DFT results

Compound, Space group, Method, Shear modulus (Hill average) [GPa], Young's modulus (Hill average) [GPa], Elastic constant C11 [GPa], Elastic constant C12 [GPa], Elastic constant C13 [GPa], Elastic constant C33 [GPa]
Ta6Ge2P, P-62m, PET-OMat-S (machine-learned potential), 96.42, 249.2, 321.1, 144.1, 143.8, 293.0